DFT results

La2RhN3 (Immm, #71), (001) slab, half a plane of RhN termination above La | r2SCAN | azimuthally averaged tensile surface stress: 2.1 N/m
V2GaC (P63/mmc), (10-10) surface, ending in V2Ga over 2 C | r2SCAN | azimuthally averaged tensile surface stress: 1.6 N/m
Ba2Mg2P3 (C2/m, #12), (10-1) slab, Mg termination above BaP | r²SCAN+rVV10 | azimuthally averaged tensile surface stress: 0.5 N/m
BiIrO4 (P21/c, #14), (10-1) slab, Bi termination above IrO | r2SCAN | azimuthally averaged tensile surface stress: -0.4 N/m
ZrCrSi2 (Pbam, #55), (110) slab, 2 Si termination above 2 Zr | r2SCAN | azimuthally averaged tensile surface stress: 1.4 N/m
Ag2CrO2(PO4) (C2/m), (201) surface, ending in Ag2O over 3 O | r2SCAN | azimuthally averaged tensile surface stress: 1.4 N/m
SrMnO(BO3) (Pnma, #62), (001) slab, B termination above 2 O | r²SCAN+U | azimuthally averaged tensile surface stress: 0.4 N/m
SrNi2B2 (Cmcm, #63), (110) slab, 2 B termination above SrNi2 | r2SCAN | azimuthally averaged tensile surface stress: 1.3 N/m
BaHgSn (P63/mmc, #194), (11-24) slab, BaHgSn termination above BaHgSn | r2SCAN | azimuthally averaged tensile surface stress: 0.4 N/m
SrGe2F6 (C2/m, #12), (001) slab, Ge termination above F | r²SCAN+rVV10 | azimuthally averaged tensile surface stress: 0.6 N/m
Ba2Cd(HPO4)2(H2PO4)2 (P21/c), (011) surface, ending in H (out of BaHO2) over BaO2 (out of BaHO2) and HO | r2SCAN | azimuthally averaged tensile surface stress: 0.4 N/m
L10 MnIr (P4/mmm), (101) surface, ending in MnIr over MnIr | r2SCAN | azimuthally averaged tensile surface stress: 1.6 N/m
Y3Mg3Ir2Pt (P-62m), (10-10) surface, ending in Y over Ir | r2SCAN | azimuthally averaged tensile surface stress: 0.5 N/m
MnNb2Se4 (C2/m), (100) surface, ending in half a plane of Mn over Se | r2SCAN | azimuthally averaged tensile surface stress: 0.4 N/m
BaCa2Ge3O9 (P-1), (001) surface, ending in O over 2 O | r2SCAN | azimuthally averaged tensile surface stress: 0.5 N/m
AgSbTeO6 (P-31c, #163), (11-24) slab, O termination above AgSbTeO4 | r2SCAN | azimuthally averaged tensile surface stress: 0.4 N/m